Simulation summary

Task: estimate the HSE result for Pb2Ca2SbBiSe (I4mm).
Answer: unit cell volume (14 atoms) 477.5 Å³

Task: estimate the HSE result for CoW4Nb5 (P4/mmm, tetragonal) (remark: not the ground state; doubtful).
Answer: unit cell volume (Z = 1) 161.9 Å³

Q: What does HSE06+D3 give for HgBrCl (Pmmn, orthorhombic)?
A: The unit cell volume is 178.1 Å³ and the number of atoms in the cell is 6.

Task: estimate the r²SCAN result for Li4KBr5 (I-4, tetragonal).
Answer: unit cell volume 568.6 Å³ and number of atoms in the cell 20

Q: What does HSE give for Bi2KRbCs4 (P-6, hexagonal)?
A: The unit cell volume is 1319 Å³ and the number of formula units Z is 3.

Task: estimate the LDA result for SnCo4Si7 (P-43m, cubic).
Answer: unit cell volume 157.0 Å³, number of formula units Z 1 and volume per atom 13.09 Å³

Task: estimate the GGA-PBE result for wurtzite CdO.
Answer: unit cell volume 68.51 Å³ and number of atoms in the cell 4

Task: estimate the r²SCAN result for GaIn3N4 (P3m1, trigonal).
Answer: unit cell volume 116.3 Å³, number of atoms in the cell 8 and volume per atom 14.53 Å³

Task: estimate the WC result for Bi2Sr3O8 (R-3m, rhombohedral).
Answer: unit cell volume (hexagonal axes, 39 atoms) 658.4 Å³

Q: What does PET-OMat-S (machine-learned potential) give for Pb5Se2Te3 (Immm, orthorhombic)?
A: The unit cell volume is 664.7 Å³ and the number of formula units Z is 2.

Task: estimate the GGA-PBEsol result for K5Sr3Nb4Mo4O24 (C2).
Answer: unit cell volume (80 atoms) 992.8 Å³

Q: What does SevenNet-l3i5 (machine-learned potential) give for Sr2ZrTiO6 (Pmm2)?
A: The unit cell volume is 137.9 Å³ and the number of formula units Z is 1.